Computed values

RbTi3NbO9 [Pmn21] | r²SCAN | energy above hull: 0.0 meV/atom | cohesive energy: 6.47 eV/atom | density: 4.24 g/cm³
Tc2O3F2 [P-1, No. 2] | r²SCAN | energy above hull: 19 meV/atom | cohesive energy: 5.17 eV/atom | density: 5.74 g/cm³
Na2ZnRhF7 [Imma, No. 74] | r²SCAN | energy above hull: 0.0 meV/atom | cohesive energy: 3.88 eV/atom | density: 4.13 g/cm³
CeY2NpO8 [Pmmm] | r2SCAN+U | energy above hull: 17 meV/atom | density: 7.44 g/cm³
TlBeBr3 [C2/m, No. 12] | r2SCAN+rVV10 | energy above hull: 0.0 meV/atom | cohesive energy: 3.23 eV/atom | density: 5.36 g/cm³ | formation energy with spin-orbit coupling: -1.051 eV/atom
CsRb2BiCl6 [P21/c] | r2SCAN+rVV10 | energy above hull: 35 meV/atom | cohesive energy: 3.20 eV/atom | density: 3.44 g/cm³ | formation energy with spin-orbit coupling: -1.869 eV/atom
2H-TaSe2 [P63/mmc] | r2SCAN+rVV10 | energy above hull: 0.0 meV/atom | density: 8.43 g/cm³ | formation energy with spin-orbit coupling: -0.941 eV/atom [measured: density = 8.66 g/cm³ (2H)]
Cs3CaHg2Br9 [P-3m1, No. 164] | r2SCAN+rVV10 | energy above hull: 20 meV/atom | cohesive energy: 2.81 eV/atom | density: 4.95 g/cm³ | formation energy with spin-orbit coupling: -1.516 eV/atom
Re2O5(SO4)2 [Pba2, No. 32] | r2SCAN+rVV10 | energy above hull: 0.0 meV/atom | cohesive energy: 4.96 eV/atom | density: 4.54 g/cm³ | formation energy with spin-orbit coupling: -1.463 eV/atom
Mg2CrNb2O8 [C2/c, No. 15] | r2SCAN+U | energy above hull: 61 meV/atom | density: 4.72 g/cm³
MgPdF6 [R-3, No. 148] | r²SCAN | energy above hull: 0.0 meV/atom | cohesive energy: 3.74 eV/atom | density: 4.24 g/cm³ [measured: density = 4.21 g/cm³ (LiSbF6 type, X-ray)]
C10H17N3O4 [P2_1, No. 4] | r2SCAN+rVV10 | energy above hull: 117 meV/atom | cohesive energy: 4.59 eV/atom | density: 1.48 g/cm³